We ran DFT-r2SCAN on MoPtPdCu [#216] and found that its cell volume V (Z = 4) is 233.7 Å³.
We ran HSEsol on Ca₂Ga₂In [#71] and found that its unit cell volume is 245.1 Å³ and its number of formula units Z is 2.